First-principles data

Y4Ni3Pt (Pm); DFT-r2SCAN; DOS at EF with SOC 0.68 per eV per atom; cohesive energy Ec including the spin-orbit interaction 5.01 eV per atom
B11 TiAg (P4/nmm); DFT-r2SCAN; bulk modulus B0 115 GPa
Mg2Te2O7 (Cm); DFT-r2SCAN; band gap pressure coefficient 50.6 meV/GPa; theoretical ∂Eg/∂(ln V) -3.76 eV; B 74.3 GPa
Rb₂Ge₃P₃ (No. 12); r2SCAN + spin-orbit coupling; energy separation of the spin-split valence bands 0.00 meV; k-linear spin-splitting coefficient of the valence band 0.00 eV Å; conduction-electron spin splitting 0.00 meV; spin-splitting coefficient αCB 0.00 eV Å
orthorhombic Ca₃AsN, absolute temperature 300 K; DFT-r2SCAN; lattice thermal conductivity κL in the a direction 2.5 W/mK; lattice contribution to the b-axis thermal conductivity 2.3 W/mK; lattice thermal conductivity along the c axis 2.4 W/mK
C₁₁H₁₅AuCl₂N₂O₂ (No. 1); rVV10 (remark: doubtful: the cell isn't fully relaxed); directionally averaged hole effective mass (harmonic mean) 4.126 m₀
PdPt₃Zn (No. 11); DFT-r2SCAN; DOS at EF with SOC 1.01 per eV per atom
Ca₄MgRh (No. 15); DFT-r2SCAN; spectral reflectance R(λ) at 450 nm 50 %; spectral reflectance R(λ) at 550 nm 59 %; spectral reflectance R(λ) at 633 nm 67 %; spectral reflectance R(λ) at 650 nm 68 %
K₃Pu₂SbTe₆ (No. 12); r2SCAN+rVV10 shifted to the HSE06 gap; RI (λ = 589 nm, ⊥ ab plane) 2.61; index of refraction along a at a wavelength of 589 nm 3.02; index of refraction for b-polarized light (589 nm) 3.15
BaAg₅Ga₂ (No. 71); DFT-PBEsol; average volume per atom 20.5 A^3/atom
CaY₂Te₄ (No. 10); r2SCAN+rVV10; conduction-band effective mass 0.38 m₀
Ca2PdPtGe6 (Amm2); HSEsol; DOS within ~0.4 eV of EF 0.271 states/eV per atom